Computed values

Q: What does r2SCAN+rVV10 give for tetragonal Rb2PaI5Br [I4mm]?
A: The energy above hull (E_hull) is 25 meV atom⁻¹, the E_coh per atom is 3.42 eV/atom, the mass density is 4.68 g/cc and the spin-orbit-corrected formation energy per atom is -1.493 eV/atom.

Q: What does DD-RSH-CAM give for a substitutional Si impurity at the Ga site in triclinic Ga7AlO12 [P-1] (crystallographic site 2i, (x, y, z) = (0.09, 0.09, 0.7))?
A: The trap level E_t − E_v (0/+) is 5.92 eV and the trap depth E_c − E_t (0/+) is 0.04 eV.

Task: estimate the HSE result for cubic perovskite RbUO3.
Answer: calculated E_g (direct) 3.76 eV

Task: estimate the r²SCAN result for the (103) surface of CdNi2O4 [I41/amd] (remark: may be polar).
Answer: specific surface energy 1.09 J/m2

Task: estimate the evGW0@r2SCAN result for orthorhombic RbMgAuS2 [Cmme].
Answer: calculated direct band gap 3.539 eV

Q: What does r2SCAN+rVV10 give for GeSb4Se7 [P-3m1]?
A: The calculated band gap is 0.21 eV.

Task: estimate the r²SCAN result for orthorhombic ZrTi2As [Cmcm].
Answer: zirconium electric field gradient (V_zz) -5.57 ×10²¹ V/m², quadrupole asymmetry parameter for zirconium 0.64, magnitude of e²qQ/h at the Zr site 23.7 MHz, highest Zr NQR frequency 6.66 MHz, titanium electric field gradient (V_zz) -1.96 ×10²¹ V/m² and quadrupole asymmetry parameter for titanium 0.82

Q: What does r2SCAN+rVV10 give for monoclinic Sc4SnSbTe2 [P2/m]?
A: The Sc 3d PDOS at E_F (states/eV/Sc atom) is 0.49, the Sn 5s PDOS at E_F (states/eV/Sn atom) is 0.002, the Sn 5p PDOS at E_F (states/eV/Sn atom) is 0.084, the Sb 5s PDOS at E_F (states/eV/Sb atom) is 0.002, the Sb 5p PDOS at E_F (states/eV/Sb atom) is 0.056 and the Te 5s PDOS at E_F (states/eV/Te atom) is 0.002.

Task: estimate the r2SCAN+rVV10 result for monoclinic Rb3K2TlI6 [C2/m].
Answer: energy above hull (E_hull) 6 meV atom⁻¹, E_coh per atom 2.82 eV/atom, mass density 3.95 g/cc and spin-orbit-corrected formation energy per atom -1.508 eV/atom

Task: estimate the r²SCAN result for monoclinic BaMgP2O7 [P21/c].
Answer: energy above hull (E_hull) 0.0 meV atom⁻¹, E_coh per atom 5.67 eV/atom and mass density 3.73 g/cc

Task: estimate the HSE result for Sr3SnH2 [Cmcm].
Answer: magnetization M 0.00 μB per atom

Task: estimate the r²SCAN result for monoclinic FeNi3Al [C2/m].
Answer: iron electric field gradient (V_zz) 2.99 ×10²¹ V/m², quadrupole asymmetry parameter for iron 0.61, aluminum electric field gradient (V_zz) 0.04 ×10²¹ V/m², quadrupole asymmetry parameter for aluminum 0.17, magnitude of e²qQ/h at the Al site 0.156 MHz and highest Al NQR frequency 0.047 MHz